First-principles data

Within r2SCAN, Sc₃InN₄ in Pmmm is found to have a unit cell volume (8 atoms) of 94.28 Å³ and a volume per atom of 11.79 Å³.
Within PBEsol, RbVOBr₂Cl₂ in C2 is found to have a unit cell volume of 385.6 Å³ and a number of atoms in the cell of 14.
PdPb₂ in I4/mcm was studied in PBEsol, where its unit cell volume (12 atoms) equals 274.9 Å³.
LiSe in P63/mmc was studied in r2SCAN, where its unit cell volume (8 atoms) equals 154.5 Å³.